First-principles data

BaSrIn in C2/m; DFT-r2SCAN; conventional cell volume (Z = 4): 576.0 Å³; volume per atom: 48.00 Å³
NbAl8 in I4/mmm; DFT-r2SCAN; unit cell volume: 289.2 Å³; number of atoms in the cell: 18
CdI2-type hafnium(IV) selenide; rev-vdW-DF2; unit-cell volume: 74.58 Å³; number of formula units Z: 1
hexagonal gadolinium(III) oxide; MACE-MPA-0+D3(BJ) (machine-learned potential); unit cell volume (Z = 1): 70.45 Å³
CaAlAg4 intermetallic in F-43m, No. 216; DFT-r2SCAN; unit cell volume (24 atoms): 474.9 Å³
B1 zirconium(III) nitride; PET-OMAD-S (machine-learned potential); cell volume: 94.22 Å³; number of atoms in the cell: 8
LaYScTl9 in P3m1; MACE-MPA-0 (machine-learned potential); cell volume V (Z = 1): 329.2 Å³; volume per atom: 27.43 Å³
BaCuSnSb (barium copper tin antimonide) in Cmcm, No. 63; DFT-PBEsol; cell volume V (Z = 4): 423.2 Å³
HfTaMn4 intermetallic in P6_3/mmc, No. 194; DFT-PBE; unit cell volume: 324.0 Å³; number of formula units Z: 4; volume per atom: 13.50 Å³
SrPb2O2BrCl in P-1, No. 2; r²SCAN+rVV10; unit cell volume: 345.8 Å³; number of atoms in the cell: 14
NaYF4 in I41/amd; DFT-r2SCAN; conventional cell volume: 312.5 Å³; number of atoms in the cell: 24; volume per atom: 13.02 Å³
CaY2ZrO6 (calcium yttrium zirconium oxide) in R3, No. 146; SevenNet-0+D3(BJ) (machine-learned potential); unit cell volume (hexagonal axes, 30 atoms): 425.0 Å³
HgTaS2 (mercury tantalum sulfide) in P-6m2, No. 187; vdW-DF-cx; unit cell volume: 84.16 Å³; number of formula units Z: 1
MgScCuSn intermetallic in F-43m, No. 216; HISS; conventional cell volume: 309.0 Å³; number of formula units Z: 4; volume per atom: 19.32 Å³
Tl2BaThI8 (thallium barium thorium iodide) in P2/m, No. 10; r²SCAN+rVV10; unit cell volume (12 atoms): 588.6 Å³
silver indium disulfide in P3m1, No. 156; DFT-PBEsol; unit-cell volume (Z = 1): 96.45 Å³
CuMnHfSe4 in Imma; DFT-r2SCAN; cell volume V (Z = 4): 620.5 Å³
Mg8Hg8Zn16TeSe31 in Cm, No. 8; HSEsol; conventional cell volume: 3182 Å³; number of atoms in the cell: 128
MoGa2Si in P1; DFT-r2SCAN; cell volume V: 174.5 Å³; number of atoms in the cell: 12
SbGa3Se4Te2 in Cm; DFT-PBEsol; unit cell volume (Z = 2): 566.1 Å³
HfTi4MoSi4 (hafnium titanium molybdenum silicide) in P4/m, No. 83; PET-OMat-S (machine-learned potential); volume of the unit cell (Z = 1): 155.4 Å³
CoFe intermetallic in Imma, No. 74; MACE-MPA-0 (machine-learned potential); unit cell volume: 185.1 Å³; number of atoms in the cell: 16
LaRh6SiSb3 in P-6m2; DFT-r2SCAN; volume of the unit cell: 191.9 Å³; number of atoms in the cell: 11; volume per atom: 17.45 Å³
Cd4BeSe5 (cadmium beryllium selenide) in I-4, No. 82; r²SCAN+rVV10; volume of the conventional unit cell (20 atoms): 512.4 Å³